Computed values

## PdCoAgO4 [Imma, #74], at 300 K
r²SCAN+U results
upper cut-off frequency enclosing 50% of the integrated spectral thermal conductivity κ(ω): 68 cm^-1
upper cut-off frequency enclosing 90% of the integrated spectral thermal conductivity κ(ω): 307 cm^-1

## MgTeO4 [Cmmm, #65], at 600 K
r2SCAN results
upper cut-off frequency enclosing 50% of the integrated spectral thermal conductivity κ(ω): 110 cm^-1
upper cut-off frequency enclosing 90% of the integrated spectral thermal conductivity κ(ω): 343 cm^-1

## gasparite-(La) (lanthanum arsenate), at 600 K
r2SCAN results
upper cut-off frequency enclosing 50% of the integrated spectral thermal conductivity κ(ω): 58 cm^-1
upper cut-off frequency enclosing 90% of the integrated spectral thermal conductivity κ(ω): 381 cm^-1

## SnIn2NiO6 [R3, #146], at 300 K
r²SCAN+U results
upper cut-off frequency enclosing 50% of the integrated spectral thermal conductivity κ(ω): 60 cm^-1
upper cut-off frequency enclosing 90% of the integrated spectral thermal conductivity κ(ω): 149 cm^-1